Calculated properties

We ran r2SCAN on ScHfZnGa3Al10 (P4mm, No. 99) and found that its minimum over directions of the r2SCAN phonon-limited resistivity ρ at 300 K is 15.07 μΩ·cm, its ρ_max/ρ_min over crystal directions in r2SCAN is 2.87, its ρph(77 K) from Ziman's formula with r2SCAN is 2.68 μΩ·cm, its temperature coefficient of resistivity (TCR) due to electron-phonon scattering at 300 K, calculated with r2SCAN is 0.376 % per K, its Drude mean free time of electrons at 300 K from the r2SCAN functional is 9.3 fs and its r2SCAN plasma frequency is 5.23 eV.
We ran r2SCAN on Y2Zn15Al2 (R-3m) and found that its minimum over directions of the r2SCAN phonon-limited resistivity ρ at 300 K is 11.68 μΩ·cm, its ρ_max/ρ_min over crystal directions in r2SCAN is 1.50, its ρph(77 K) from Ziman's formula with r2SCAN is 2.48 μΩ·cm, its temperature coefficient of resistivity (TCR) due to electron-phonon scattering at 300 K, calculated with r2SCAN is 0.359 % per K, its τ_Drude(300 K) is 17.7 fs and its r2SCAN plasma frequency is 4.30 eV.